DFT results

## KCaH3 [Pnma]
r²SCAN results
unit cell volume: 350.6 Å³
number of formula units Z: 4

## FrRbCu2Te2 [Cm, #8]
r²SCAN results
unit cell volume: 418.9 Å³
number of atoms in the cell: 12

## Sc7NbN8 [Fm-3m, #225]
r²SCAN results
unit cell volume: 715.5 Å³
number of atoms in the cell: 64
volume per atom: 11.18 Å³

## LaAsOSe2 [P21/m]
r²SCAN results
unit cell volume: 236.3 Å³
number of formula units Z: 2